Simulation summary

* BaAgCdGaPo₄ in No. 82: HSE06+D3 net magnetization 0.00 Bohr magnetons per atom
* ScZr₂Sn₂ in No. 127: DFT (r2SCAN) net magnetization 0.00 Bohr magnetons per atom
* RbKMoCl₄Br₂ in No. 5, +1.2% [001] uniaxial strain: hybrid DFT (HSE06) net magnetization 0.22 Bohr magnetons per atom
* La₇Sc in No. 225: DFT (r2SCAN) net magnetization 0.00 Bohr magnetons per atom
* MoTeSe in No. 58: DFT (r2SCAN) net magnetization 0.00 Bohr magnetons per atom
* RbTlO₂ in No. 122: DFT (r2SCAN) net magnetization 0.00 Bohr magnetons per atom
* ZnNiF₆ in No. 148: r²SCAN+rVV10 net magnetization 0.00 Bohr magnetons per atom
* Rb₂KMn₂F₇ in No. 139: r²SCAN+U net magnetization 0.00 Bohr magnetons per atom
* Y3In5O12 in Ia-3d: r²SCANh net magnetization 0.00 Bohr magnetons per atom
* TaMoCo in P3m1: mBEEF net magnetization 0.50 Bohr magnetons per atom
* wolframite-type NiMoO₄ in No. 13, +0.8% [010] uniaxial strain: hybrid DFT (HSE06) net magnetization 0.33 Bohr magnetons per atom
* FeNi₆Sb in No. 123: DFT (r2SCAN) net magnetization 0.00 Bohr magnetons per atom
* FrAmTe₂ in No. 166: r²SCAN+rVV10 net magnetization 1.50 Bohr magnetons per atom
* EuNi₂B₂C in No. 139: DFT (r2SCAN) net magnetization 0.00 Bohr magnetons per atom
* ordered Mg₀.₂Zn₀.₈Se in No. 82: DFT (r2SCAN) net magnetization 0.00 Bohr magnetons per atom
* Ba₂AsSe in No. 141: DFT (r2SCAN) net magnetization 0.00 Bohr magnetons per atom
* ScHf₃Ni₂ in No. 227: DFT (r2SCAN) net magnetization 0.00 Bohr magnetons per atom
* EuGdCuO4 in I4mm: r²SCAN+U net magnetization 0.00 Bohr magnetons per atom
* Sc₂InHf₂N₃ in No. 194: DFT (r2SCAN) net magnetization 0.00 Bohr magnetons per atom
* Y₂PaRu₂ in No. 15: DFT (r2SCAN) net magnetization 0.00 Bohr magnetons per atom
* Sr₃GeBr₂ in No. 12: hybrid DFT (HSE06) net magnetization 0.00 Bohr magnetons per atom
* ordered CdTe₀.₂₅Se₀.₇₅ in No. 215: HSE06+D3 net magnetization 0.00 Bohr magnetons per atom
* Na4CeSc3Se8 in R-3m: DFT (r2SCAN) net magnetization 0.06 Bohr magnetons per atom
* K2NiF4-type La₂NiO₄, under +1.8% shear between [100] and [001]: vdW-DF-cx (remark: not the ground state) net magnetization 0.12 Bohr magnetons per atom
* PtSiS in No. 29: r²SCAN+rVV10 net magnetization 0.00 Bohr magnetons per atom
* Sr₄CrTa₃O₁₂ in No. 229: r²SCAN+U net magnetization 0.05 Bohr magnetons per atom
* Ba₁₂InGa₅ in No. 12: DFT (r2SCAN) net magnetization 0.12 Bohr magnetons per atom
* TaVC₂ in No. 166: DFT (r2SCAN) net magnetization 0.00 Bohr magnetons per atom
* Pd₂Ni in No. 139, uniaxially strained by +3% along [001], zero transverse strain: hybrid DFT (HSE06) net magnetization 0.60 Bohr magnetons per atom
* Cr₃Sn₂Se₆ in No. 12: DFT (r2SCAN) net magnetization 0.91 Bohr magnetons per atom
* Mg₃MnO₄ in No. 139: r²SCAN+U net magnetization 0.00 Bohr magnetons per atom
* Tl₂U₃NpO₁₂ in No. 166: r²SCAN+U net magnetization 0.17 Bohr magnetons per atom